Computed values

| formula | space group | case | method | E$_{vac}$ − E$_{CBM}$ [eV] |
|---|---|---|---|---|
| ternary skutterudite Rh$_{2}$Ge$_{3}$Se$_{3}$(01$\bar{1}$2) surface | #148 | top layer 2 Ge, then 2 Se, from the bulk band edges | r2SCAN meta-GGA | 4.08 |
| K2InCl5·H2O | Pnma | (100) surface, ending in 2 H over O, Cl and 2 Cl, from the bulk band edges | r2SCAN meta-GGA | 2.98 |
| SrAu$_{2}$P$_{4}$(013) surface | #70 | top layer half a plane of SrAu$_{2}$, then P, from the bulk band edges | HSE06 hybrid DFT | 3.81 |
| Hf$_{3}$TiS$_{4}$Se$_{4}$ | - | sheet | r2SCAN+rVV10 | 5.48 |